CdAlBr₄ [P1̄, #2] / r²SCAN+rVV10 shifted to the HSE06 gap / n (λ = 589 nm, E at 15° to a) 1.95 / real part of the refractive index at 589 nm with the electric field 15° off the b axis 1.95 / refractive index at 589 nm normal to the ab plane 2.11
PbFe2(AsO4)2(OH)2 [C2/m], at 300 K / r²SCAN+U / phonon frequency below which 50% of the heat is carried for a grain size of 100 nm 84 cm^-1
carbon (C) [R3̄m, #166], shear strain of +1.2% between the [11̄00] and [0001] directions / GFN1-xTB (tight binding) / energy relative to the unstrained structure -0.005 meV atom⁻¹ / τ -0.007 GPa
Cu₃VSe₂S₂ [Cmm2, #35], at a temperature of 300 K / r2SCAN / lattice contribution to the thermal conductivity along a within one grain of size 100 nm 4.0 W/m·K / phonon thermal conductivity in the b direction inside one 100 nm grain 4.0 W/m·K / intragranular κ_lat along the c axis (grain size 100 nm) 3.8 W/m·K
MoMnB₂ [Amm2, #38] / r2SCAN / second-order elastic constant C11 509 GPa / second-order elastic constant C12 115 GPa / second-order elastic constant C13 141 GPa / second-order elastic constant C22 467 GPa / second-order elastic constant C23 155 GPa / second-order elastic constant C33 503 GPa
BeCdSn₂SbAs₃ [Cm, #8] / SG4 / lowest optical phonon frequency at Γ (imaginary shown as negative) 45.55 cm^-1
Sr₂BiOsO₆ [C2/m, #12] / r2SCAN / average electron effective mass 0.74 m_e
Ba₂CrSe₄ [Pnma, #62] / r²SCAN+rVV10 / EFG tensor eigenvalue Vzz for Cr 0.60 ×10²¹ V/m² / Cr-site field-gradient asymmetry parameter 0.05 / magnitude of CQ(Cr) 2.17 MHz / max. NQR freq. (Cr) 1.08 MHz
BaAl₄Sb₂O₁₂ [I4/m, #87], hole transport / r²SCAN + SOC / highest power factor normalised by the relaxation time at room temperature 5.5 ×10¹⁰ W/(m K² s) / highest power factor normalised by the relaxation time at 600 K 8.9 ×10¹⁰ W/(m K² s) / highest power factor normalised by the relaxation time at 900 K 10 ×10¹⁰ W/(m K² s)
Ba₂WMoO₈ [I4̄, #82] / r2SCAN / energy offset between the first and second valence bands 0.00 eV
Ba₂Fe₂OS₂F₂ [I4/mmm, #139] / r²SCAN and HSE06 / ν of the strongest IR band 402 cm^-1 / IIR of the strongest band 1226 km/mol / total intensity of the IR-active modes 4205 km/mol / wavenumber of the highest-lying longitudinal polar phonon 475 cm^-1
chalcopyrite manganese germanium diarsenide / vdW-DF3-opt2 / E_form 0.06 eV atom⁻¹
TiMo5 [P2/m] / MS0 / density of states N(E) averaged over approximately EF ± 0.4 eV 0.503 states/eV per atom
LiAuH₂ [R3̄m, #166], -1% uniaxial deformation along [112̄0] / vdW-DF2 (remark: without LO-TO splitting) / highest Γ-point phonon frequency 1908 cm^-1
junction between GaAs₀.₉₃₇₅P₀.₀₆₂₅ and Al₀.₆₈₇₅Ga₀.₃₁₂₅As₀.₈₇₅P₀.₁₂₅, strained to GaAs (001) / HSE06 + SOC / barrier height for electrons going from the first layer to the second layer 0.168 eV / barrier height for holes going from the first layer to the second layer 0.426 eV / computed Eg(first layer) 1.35 eV / computed Eg(second layer) 1.95 eV
Sc₅CoRu₄ [P4/mmm, #123] / r2SCAN / EFG tensor eigenvalue Vzz for Co -0.35 ×10²¹ V/m² / Co-site field-gradient asymmetry parameter 0.00 / magnitude of CQ(Co) 3.58 MHz / max. NQR freq. (Co) 0.766 MHz